Calculated properties

When ZnK2O2 (Ibam, orthorhombic) is calculated with r2SCAN, the E_form is -1.5 eV per atom.